La2WMoC3 (space group Cm) by DFT-r2SCAN -> energy above hull (E_hull) 21 meV atom⁻¹, crystal binding energy relative to isolated atoms 6.58 eV/atom, DOS at the Fermi level 0.32 per eV per atom, bare linear specific-heat coefficient γb 5.18 mJ/(mol K²), mass density 8.52 g/cm3, formation energy E_f calculated with spin–orbit coupling (SOC) -0.249 eV/atom
Mn3Pt7 (space group C2/m) by DFT-r2SCAN -> energy above hull (E_hull) 21 meV atom⁻¹, crystal binding energy relative to isolated atoms 5.49 eV/atom, DOS at the Fermi level 0.66 per eV per atom, bare linear specific-heat coefficient γb 15.6 mJ/(mol K²), mass density 17 g/cm3, formation energy E_f calculated with spin–orbit coupling (SOC) -0.521 eV/atom
SrTa2F11 (space group Ibam) by DFT-r2SCAN -> energy above hull (E_hull) 59 meV atom⁻¹, crystal binding energy relative to isolated atoms 5.55 eV/atom, DOS at the Fermi level 0.06 per eV per atom, bare linear specific-heat coefficient γb 2.1 mJ/(mol K²), mass density 5.09 g/cm3, formation energy E_f calculated with spin–orbit coupling (SOC) -3.589 eV/atom
YCo2B2 (space group I4/mmm) by DFT-r2SCAN -> energy above hull (E_hull) 0.0 meV atom⁻¹, crystal binding energy relative to isolated atoms 5.72 eV/atom, DOS at the Fermi level 0.30 per eV per atom, bare linear specific-heat coefficient γb 3.50 mJ/(mol K²), mass density 6.45 g/cm3
Mg3IrPd2 (space group Cmmm) by DFT-r2SCAN -> energy above hull (E_hull) 2 meV atom⁻¹, crystal binding energy relative to isolated atoms 4.03 eV/atom, DOS at the Fermi level 0.23 per eV per atom, bare linear specific-heat coefficient γb 3.24 mJ/(mol K²), mass density 8.66 g/cm3, formation energy E_f calculated with spin–orbit coupling (SOC) -0.604 eV/atom
Ag5Sn2Te7 (space group C2) by r²SCAN+rVV10 -> energy above hull (E_hull) 38 meV atom⁻¹, crystal binding energy relative to isolated atoms 2.99 eV/atom, DOS at the Fermi level 0.37 per eV per atom, bare linear specific-heat coefficient γb 12.2 mJ/(mol K²), mass density 6.11 g/cm3, formation energy E_f calculated with spin–orbit coupling (SOC) -0.106 eV/atom
Mo4MnSi3 (space group I4/mcm) by DFT-r2SCAN -> energy above hull (E_hull) 0.0 meV atom⁻¹, crystal binding energy relative to isolated atoms 5.38 eV/atom, DOS at the Fermi level 0.42 per eV per atom, bare linear specific-heat coefficient γb 7.92 mJ/(mol K²), mass density 7.86 g/cm3
La12Ni5Bi (space group Immm) by DFT-r2SCAN -> energy above hull (E_hull) 16 meV atom⁻¹, crystal binding energy relative to isolated atoms 4.36 eV/atom, DOS at the Fermi level 0.91 per eV per atom, bare linear specific-heat coefficient γb 38.5 mJ/(mol K²), mass density 6.82 g/cm3, formation energy E_f calculated with spin–orbit coupling (SOC) -0.318 eV/atom
Hf2In2C (space group R-3m) by DFT-r2SCAN -> energy above hull (E_hull) 34 meV atom⁻¹, crystal binding energy relative to isolated atoms 5.65 eV/atom, DOS at the Fermi level 0.33 per eV per atom, bare linear specific-heat coefficient γb 3.90 mJ/(mol K²), mass density 10.23 g/cm3, formation energy E_f calculated with spin–orbit coupling (SOC) -0.626 eV/atom
La2Au3Ge (space group Fmmm) by DFT-r2SCAN -> energy above hull (E_hull) 18 meV atom⁻¹, crystal binding energy relative to isolated atoms 4.58 eV/atom, DOS at the Fermi level 0.56 per eV per atom, bare linear specific-heat coefficient γb 7.98 mJ/(mol K²), mass density 10.8 g/cm3, formation energy E_f calculated with spin–orbit coupling (SOC) -0.933 eV/atom
Co3InSn5 (space group C2/m) by DFT-r2SCAN -> energy above hull (E_hull) 80 meV atom⁻¹, crystal binding energy relative to isolated atoms 3.57 eV/atom, DOS at the Fermi level 0.15 per eV per atom, bare linear specific-heat coefficient γb 3.24 mJ/(mol K²), mass density 7.57 g/cm3, formation energy E_f calculated with spin–orbit coupling (SOC) 0.079 eV/atom
TiCrAlC (space group P-3m1) by DFT-r2SCAN -> energy above hull (E_hull) 178 meV atom⁻¹, crystal binding energy relative to isolated atoms 5.27 eV/atom, DOS at the Fermi level 0.40 per eV per atom, bare linear specific-heat coefficient γb 3.80 mJ/(mol K²), mass density 4.61 g/cm3